Compound; Symmetry; Functional; Result
CuTa₂W₅; Pm, No. 6; DFT-PBEsol; "unit cell volume 125.6 Å³; number of formula units Z 1"
KLiPdO₂; C2/m, No. 12; DFT (r2SCAN); "unit cell volume 315.3 Å³; number of atoms in the cell 20"
Ta₂VN₃; P6̄, No. 174; PET-OMat-S (machine-learned potential); "unit cell volume 65.02 Å³; number of formula units Z 1"
PbSn3Te4; Pm-3m; r²SCAN+rVV10; "unit cell volume (Z = 1) 259.0 Å³; volume per atom 32.38 Å³"
SnSi₂O₆; C2/c, No. 15; r²SCAN+rVV10; "unit cell volume 431.6 Å³; number of atoms in the cell 36"
MgSn₂P₂; Cmc2₁, No. 36; MACE-MPA-0 (machine-learned potential); "unit cell volume 508.7 Å³; number of formula units Z 4"
BaZnGe; P6̄m2, No. 187; SCAN; "unit cell volume 81.99 Å³; number of formula units Z 1"
NbAuAl; P6₃/mmc, No. 194; DFT (r2SCAN); "unit cell volume 100.3 Å³; number of atoms in the cell 6"
MnFePtNi; Pmmm, No. 47; SevenNet-l3i5 (machine-learned potential); "unit cell volume 50.71 Å³; number of atoms in the cell 4"
MnFeSi₂; Fm3̄m, No. 225; DFT (r2SCAN); unit cell volume (Z = 4) 165.4 Å³
Na₂LiSb₃S₆; P2/m, No. 10; PET-MAD-S 1.6 (machine-learned potential); "unit cell volume (Z = 1) 250.2 Å³; volume per atom 20.85 Å³"
FeAl; Pm-3m; r²SCANh; unit cell volume (Z = 1) 26.28 Å³